Simulation summary

According to r²SCAN+rVV10, CuIn2AsTe2 (space group No. 119) has an a-axis thermal pressure coefficient at room temperature of 1.1 MPa/K, a temperature derivative of thermal pressure in the b direction at room temperature of 1.1 MPa/K and a c-axis thermal pressure coefficient at room temperature of 1.2 MPa/K.
According to DFT (r2SCAN), SrBiO2(NO3) (space group No. 8) has an upper limit of the energy barrier to polarisation reversal of 639 meV per atom, an ideal polarisation reversal field (upper limit) of 267 MV/cm and an excess energy of the non-polar reference phase over the polar crystal of 639 meV per atom.
According to hybrid DFT (HSE06), HgIn4P4S (space group R3m) has a theoretical minimum vertical gap between the valence and conduction bands of 1.17 eV, a theoretical Eg (with SOC) of 1.13 eV and a theoretical minimum vertical band gap in the presence of SOC of 1.13 eV.
According to r²SCAN+rVV10, Cs2TeBr4Cl2 (space group I4/mmm) has a normalized first moment of the occupied Br 4p projected density of states about the VBM of -1.72 eV, a Cl 3p electron count per atom (filled states) of 5.5 and a normalized first moment of the occupied Cl 3p projected density of states about the VBM of -2.24 eV.
According to DFT (r2SCAN), La4RhIn12 (space group No. 229) has an energy below which phonons contribute half of the electrical resistivity at 77 K of 11 meV.
According to Boltzmann equation in r²SCAN, HgCd3GeTe6 (space group No. 9) (temperature: 300) has an isotropic average of the lattice thermal conductivity at room temperature at the r2SCAN level of 0.42 W/m-K, a lowest principal lattice thermal conductivity at room temperature from the phonon Boltzmann equation with r2SCAN force constants of 0.40 W/m-K, a r2SCAN Boltzmann-transport lattice thermal conductivity anisotropy (highest/lowest direction) at room temperature of 1.10, a mean relative spectral width of the phonon modes at room temperature from Boltzmann transport theory at the r²SCAN level of 4.74 % and a relative coherence contribution to the lattice thermal conductivity at room temperature (BTE, r2SCAN) of 25.55 %.
At the r²SCAN+U level, LaVF5 (space group No. 15) shows a magnitude of e²qQ/h at the V site of 3.78 MHz and a V NQR frequency ν_NQR (highest line) of 0.791 MHz.
At the DFT (PBEsol) level, Ir2Sb5O12 (space group No. 12) shows a formation enthalpy of -1.15 eV/atom.
According to DFT (PBEsol), a (100) thin film of Ba2Cu2O3 (with a thickness of about 13 Å, orientation given in the ordered crystal's own axes) has a lattice constant a of 4.033 Å, a b-axis length of 5.503 Å, an avg. NN distance rNN of 1.970 Å and a geometric thickness (center to center of the outermost atoms) of 10.54 Å.
At the DFT (r2SCAN) level, Y3SiN (space group Cmcm) shows a formation enthalpy of -1.12 eV/atom.
At the DFT (r2SCAN) level, La2Pt4GaP3 (space group P-4m2) shows a maximum ρλ over the transport axes of 28.4 ×10⁻¹⁶ Ω m².
According to DFT (r2SCAN), K3Mg(CO3)(PO4) (space group No. 59) has an a-axis hole effective mass of 4.8 m0, an effective hole mass along the crystallographic c axis of 6.9 m0 and a hole mass along the b-axis of 21 m0.